trigonal TaPt3Se8 in No. 164, neutral antisite Pt on the Se sublattice (site 1 of 4), periodic cell with 36 atoms by HSE06+D3(BJ) -> mean density of states in a window of roughly ±0.4 eV centred on EF 0.168 states/eV per atom
Y8RhPd2 in C2/m by DFT-r2SCAN -> PDOS(EF) of yttrium 4d orbitals per eV per atom of Y 0.91, PDOS(EF) of rhodium 4d orbitals per eV per atom of Rh 0.25, PDOS(EF) of palladium 4d orbitals per eV per atom of Pd 0.17
Sc5Ir4Si10 in P4/mbm by DFT-r2SCAN -> mean atomic volume 16.4 Å3/atom
tetragonal Sc2Mg2CuAu2Zn in No. 115 by DFT-r2SCAN -> R(450 nm) 35 %, R(550 nm) 46 %, R(633 nm) 61 %, R(650 nm) 64 %
FrCoTiOF5 in Imma by r2SCAN+U -> AFM–PM transition temperature TN 10 K, TMF 40 K, Curie-Weiss temperature θCW -39 K, spin-wave bandwidth 6.8 meV, highest magnon speed 3.9 km/s, spin-wave velocity along the slowest direction 0.64 km/s
tetragonal EuPt2H6 in No. 123 by DFT-r2SCAN -> electronic density of states N(EF) with SO coupling 0.34 per eV per atom
tetragonal HgBeS2 in No. 122, electrons in the conduction band by r2SCAN with spin–orbit coupling -> (PF/τ)_max (900 K, abs(S) ≥ 100 μV/K) 9.8 ×10¹⁰ W/(m K² s)
orthorhombic Na2LiPbBr5 in No. 36 by r2SCAN+rVV10 -> calculated bandgap energy 3.69 eV
monoclinic SbAs3Se6 in No. 11, antisite As on the Sb sublattice by r2SCAN+rVV10 with HSE06 band edges (remark: further charges may be stable) -> transition level (0/2−) above Ev 0.88 eV, transition level (0/2−) below Ec 0.07 eV
hexagonal Zr3Ir2PtZn3 in No. 189 by DFT-r2SCAN -> PDOS(EF) of zirconium 4d orbitals per eV per atom of Zr 1.07, PDOS(EF) of iridium 5d orbitals per eV per atom of Ir 0.40, PDOS(EF) of platinum 5d orbitals per eV per atom of Pt 0.18, PDOS(EF) of zinc 3d orbitals per eV per atom of Zn 0.013
TlDyTe2 in R-3m by r2SCAN+rVV10 -> F_vib(50 K) 13 meV atom⁻¹, F_vib(100 K) 3 meV atom⁻¹, F_vib(200 K) -32 meV atom⁻¹, F_vib(298 K) -79 meV atom⁻¹, F_vib(600 K) -269 meV atom⁻¹, F_vib(1000 K) -580 meV atom⁻¹
luzonite Ga3AlAs4 in P-43m, As vacancy by r2SCAN with HSE06 band edges -> unpaired electron count at charge +3 0.00, unpaired electron count at charge +1 0.00, unpaired electron count at charge 0 1, unpaired electron count at charge -1 0.00, unpaired electron count at charge -3 0.00
triclinic Ba7Cr(BO3)6 in No. 2 by r2SCAN+U -> average Bader charge of Ba 1.63 e, average Bader charge of Cr 2.13 e, average Bader charge of B 2.39 e, average Bader charge of O -1.55 e
tetragonal CuNiP in No. 129 by revTPSS -> mean density of states in a window of roughly ±0.2 eV centred on EF 0.628 states/eV per atom
spinel Cu2GeO4 in No. 141 by DFT-r2SCAN -> average Bader charge of Cu 1.22 e, average Bader charge of Ge 2.45 e, average Bader charge of O -1.22 e
2D heterostructure Mo0.5W0.5Se2/MoTe2 by r2SCAN+rVV10 with HSE06 band edges -> conduction band offset Ec(Mo0.5W0.5Se2) − Ec(MoTe2) 0.060 eV